Task: estimate the r2SCAN result for Cd2HgS3 (Cc).
Answer: refractive index nb (E ∥ b) 2.552, refractive index n for polarisation along θ = 79° from z, φ = 0° from x 2.556 and refractive index n for polarisation along θ = 11° from z, φ = 180° from x 2.568

Task: estimate the r2SCAN result for Ba2MoO5 (Pna21).
Answer: index of refraction for a-polarized light 2.029, refractive index nb (E ∥ b) 2.078 and index of refraction for c-polarized light 2.103